compound; space group; method; energy separation between the two highest valence bands [eV]
monoclinic C6H18N2O6S2Zn; C2/c; r2SCAN+rVV10; 0.00
orthorhombic rhodium(III) phosphate (RhPO4); Imma; r2SCAN meta-GGA; 0.00
monoclinic C6H6O5S; P21/c; r2SCAN+rVV10; 0.00
trigonal Sn2Bi2Te5; P-3m1; r2SCAN+rVV10; 0.29
HgUO4; Cmmm; r2SCAN+rVV10; 0.70
monoclinic Bi4PaPrSr2; P2/m; r2SCAN+rVV10; 0.04
orthorhombic Cu2RbBr2Cl; Cmcm; r2SCAN+rVV10; 0.00
Li2MgN2H2; Pbcn; r2SCAN meta-GGA; 0.15
tetragonal Hg2AgYF8; I422; r2SCAN meta-GGA; 0.01
orthorhombic cesium nitrate (CsNO3); Pmmn; r2SCAN meta-GGA; 0.00
hexagonal lead(II) sulfide (PbS); P63mc; r2SCAN+rVV10; 1.67
monoclinic Li4PN3; Cc; r2SCAN meta-GGA; 0.01